Simulation summary

formula  space group  system  functional  remark  result
lead (111)/lanthanum oxyorthosilicate (100) (X1 oxyorthosilicate structure)  -  -  r2SCAN+rVV10 with HSE06 band edges  -  electron barrier 2.83 eV
As4NiRu3  #6  -  r2SCAN  -  electrons per atom (filled shells, As 4p) 3.4; band centre from the Fermi level (filled shells, As 4p) -4.59 eV
Zr5Al3C  P63/mcm  -  r2SCAN  -  field gradient Vzz (Al) 1.70 ×10²¹ V/m²; field gradient's asymmetry (Al) 0.57; quadrupole coupling size (Al) 6.03 MHz; highest NQR line (Al) 1.71 MHz; field gradient Vzz (C) -0.35 ×10²¹ V/m²; field gradient's asymmetry (C) 0.00
B_Ge at the PdGe(001)/Ge(111) interface  -  1.2×10¹⁴ atoms/cm²  r2SCAN  the Fermi level reaches a band edge; an idealized interface; this method failed its lab check  shift of the electron barrier (doped less clean) 0.12 eV
F-43m CuBr(110) on P-4m2 AlInP2(112) [zincblende (110)], fit 2  -  -  HSE06  not checked against measurements  valence offset (film less substrate) -0.01 eV; conduction offset (film less substrate) -0.01 eV
Ba5O21Si8  #15  -  HSE06  -  calculated least direct gap 6.30 eV; calculated band gap with spin-orbit coupling 6.30 eV
ZnTe  F-43m  interstitial Zn, in the growth that favours it most  r2SCAN+rVV10 with HSE06 band edges  -  formation energy with Fermi level at valence band top (charge +2) 0.23 eV; formation energy with Fermi level at valence band top (charge +1) 1.17 eV; formation energy with Fermi level at valence band top (charge 0) 2.36 eV; formation energy with Fermi level at valence band top (charge -1) 5.08 eV
Cu2Pd4Zr3  #12  -  r2SCAN  -  plasma frequency 3.15 eV; rms Fermi velocity 3.92 ×10⁵ m/s; resistivity times mean free path 21.2 ×10⁻¹⁶ Ω m²; lowest plasma frequency 2.47 eV; highest plasma frequency 3.93 eV; resistivity times mean free path along best axis 14.5 ×10⁻¹⁶ Ω m²